DFT results

formula & space group & system & measured & method & remark & result \\
\hline
NaTh2P3 & Immm & - & - & HSEsol & - & magnetic moment 0.00 μB per atom \\
cubic TbHg(100) on an anosovite-type Ta3N5(110) substrate & - & - & - & r2SCAN+rVV10 with HSE06 band edges & this method failed a lab check: a barrier's change between two metals on one substrate; 4f levels left out & electron barrier height 0.10 eV; hole barrier height 2.13 eV \\
LiFe6Ge4 & R-3m & - & LiFe6Ge4 (monoclinic, C2/m): density 7.1 g/cm³ (directly measured, not X-ray density) & r2SCAN meta-GGA & - & mass density 7.27 g/cm3; ΔE vs. competing phases 0 meV/atom; cohesion energy 4.21 eV/atom; DOS(E_F) 0.34 per eV per atom \\
chalcopyrite BeSnP2 & - & Sn-on-P antisite (Sn_P), growth conditions giving the lowest defect formation energy & - & r2SCAN with HSE06 band edges & - & E_form at the VBM (q = +2) 1.92 eV; E_form at the VBM (q = +1) 1.37 eV; E_form at the VBM (q = 0) 1.73 eV; E_form at the VBM (q = -1) 2.64 eV \\
Pt & - & thin film exposing the (10-10) face, ≈10 Å thick, Pt → Ag substitution at the outermost Pt sites & - & HSE06 hybrid DFT & - & electronic density of states near the Fermi level (within about 0.2 eV) 0.393 states/eV per atom \\
TiGe2 & I4/mmm & - & - & DFT (PBEsol) & - & lowest optical-branch frequency at the BZ center (negative for an imaginary mode) 137.9 cm-1 \\
KTl3F6 & I4/m & - & - & r2SCAN + SOC & - & spin splitting of the valence band 0.00 meV; spin-splitting coefficient α_VB 0.00 eV Å; SOC-induced conduction-band spin splitting 0.00 meV; CB spin-splitting coefficient α 0.00 eV Å \\
K2HfH6 & P-62m & K self-interstitial (K_i) & - & HSE06 hybrid DFT & - & (0/1+) thermodynamic transition level above the valence band edge 3.97 eV; (0/1+) thermodynamic transition level below the conduction band edge 0.91 eV \\
In3SiF7 & Cm & - & - & r2SCAN meta-GGA & signs depend on the cell's orientation & d33 (SHG) 10.6 pm/V; d11 (SHG) -6.67 pm/V; d32 (SHG) 4.47 pm/V; d13 (SHG) -3.20 pm/V; d12 (SHG) -3.06 pm/V; d31 (SHG) 3.04 pm/V \\
RbTlNiBr6 & P312 & - & - & r2SCAN+U+rVV10 & - & magnetization 0.076 T \\
Li2TaBiO6 & R3 & - & - & rev-vdW-DF2 & - & formation enthalpy -2.13 eV/atom \\
VMoCu10 & C2/m & - & - & r2SCAN meta-GGA & doubtful & magnetic moment 0.08 μB per atom \\